Calculated properties

| crystal | symmetry | functional | result |
|---|---|---|---|
| MnVF₆ | P-1 | r2SCAN+U | formation energy relative to the convex hull 0.0 meV/atom; volumetric mass density 3.46 g/cc |
| IrSi₂ | Cmce | r2SCAN | bare intraband plasma frequency ħω_p 4.32 eV; smallest principal Drude plasma energy ħω_p 2.38 eV; lowest plasmon energy ħω_pl 22.38 eV; total solar absorptance of an opaque surface 48 %; VLT (10 nm film) 39 %; width of the energy range where the principal components of Re ε differ in sign 0.19 eV |
| gamma-tellurium dioxide(110) surface | P2₁2₁2₁ | r2SCAN | surface ionization energy 6.34 eV |
| ordered Mg₀.₅Zn₀.₅O | Fd-3m | an optimally tuned hybrid (PBE-based, with a spin-orbit correction) | min. direct gap minus Eg (optimally tuned hybrid DFT) 0.11 eV |
| SrTa2N4 | Cmcm | r2SCAN | occupation n_5d per Ta atom 2.6; Ta 5d-band center vs. VBM (occupied states) -3.84 eV; occupation n_2p per N atom 4.2; N 2p-band center vs. VBM (occupied states) -2.87 eV |
| CuAu4Si | P4/mmm | r2SCAN | absorption cross section per particle volume (C_abs/V) for a small sphere immersed in water, 400 to 700 nm 22 μm²/μm³; absorption cross section per particle volume (C_abs/V) for a small sphere immersed in water, 700 to 1350 nm 1.9 μm²/μm³ |
| La₂Rh₄InSn₃ | P-4m2 | r2SCAN | occupation n_5s per In atom 1.1; EF-referenced center of mass of the occupied In 5s partial DOS -5.94 eV; occupation n_5p per In atom 2.0; EF-referenced center of mass of the occupied In 5p partial DOS -3.01 eV; occupation n_5s per Sn atom 1.3; EF-referenced center of mass of the occupied Sn 5s partial DOS -7.96 eV |
| Hf2Ir5Ga | Pbam | r2SCAN | bare intraband plasma frequency ħω_p 2.44 eV; smallest principal Drude plasma energy ħω_p 2.17 eV; lowest plasmon energy ħω_pl 15.23 eV; total solar absorptance of an opaque surface 46 %; VLT (10 nm film) 18 %; width of the energy range where the principal components of Re ε differ in sign 0.00 eV |